First-principles data

r²SCAN run on IrZn2Ga (space group P6_3/mmc, hexagonal) finished: states at the Fermi level = 0.46 per eV per atom